[r²SCAN+rVV10 shifted to the HSE06 gap] TlPdPaS3 [Cmcm]: static refractive index n(0) = 3.14, high-frequency dielectric constant = 9.85, index of refraction at 589 nm = 3.59, long-wavelength Δn = 0.412, birefringence Δn at 589 nm = 0.863, optical absorption edge at 1 μm⁻¹ (direct transitions only) = 1.65 eV
[HISS] intermetallic Ba₂PtGa [No. 160], (112̄0) slab, t_film = 6.7 Å: work function Φ = 2.5 eV
[DFT (r2SCAN)] Sc₄ON₃ [No. 221]: Sc 3d contribution to N(EF) in states per eV per Sc atom = 0.28, O 2p contribution to N(EF) in states per eV per O atom = 0.029, N 2p contribution to N(EF) in states per eV per N atom = 0.044
[hybrid DFT (HSE06)] Zr₃TiO₈ (zirconium titanium oxide) [No. 121]: high-frequency dielectric constant = 4.80, refractive index (RI) = 2.19, linear birefringence = 0.119, sub-gap reflectivity R = 0.139, electronic polarisability = 17.7 Å³ per formula unit
[DFT (r2SCAN)] Sr2CuO3 [Immm], -1.2% biaxial strain in the (001) plane: lowest zone-center optical phonon frequency (negative if imaginary) = 120.2 cm⁻¹
[DFT (PBEsol)] intermetallic Ag₂Cu₇Al₃ [No. 44], (010) slab, t_film = 16.6 Å: work function Φ = 4.5 eV
[r²SCAN+rVV10] a-Hf₀.₈Y₀.₁₂Sr₀.₀₈O₁.₆₉₇N₀.₁₀₈ (remark: a learned potential made the glass; this method failed its lab check; its conductivities tend to be low): Allen-Feldman thermal conductivity at 600 K = 0.901 W/m-K
[r²SCAN+rVV10] P-phase copper(I) tetrathiomolybdate, at 300 kelvin: median speed of heat-carrying phonons along the highest-κ direction = 2.2 km s⁻¹, median heat-carrier lifetime in the most thermally conductive direction = 16 ps
[HSE06 + SOC] octalithium silicate [No. 185], conduction electrons: Seebeck coefficient α for a doping density of 1e+18/cm³ at 600 K = -525 μV/K, Seebeck coefficient α for a doping density of 1e+19/cm³ at 600 K = -329 μV/K, Seebeck coefficient α for a doping density of 1e+20/cm³ at 600 K = -151 μV/K
[r²SCAN+rVV10] CsLiIn₂I₈ (cesium lithium indium iodide) [No. 147]: Bader partial charge averaged over Cs sites = 0.86 e, Bader partial charge averaged over Li sites = 0.91 e, Bader partial charge averaged over In sites = 1.14 e, Bader partial charge averaged over I sites = -0.51 e
[DFT (PBEsol)] CsNa₂PO₄ [No. 121]: computed VBM–CBM gap = 4.0 eV
[DFT (r2SCAN)] KSbB₂O₆ [No. 9]: elastic stiffness C11 = 73.1 GPa, elastic stiffness C12 = 35.3 GPa, elastic stiffness C13 = 76.7 GPa, elastic stiffness C22 = 173 GPa, elastic stiffness C23 = 20.6 GPa, elastic stiffness C33 = 117 GPa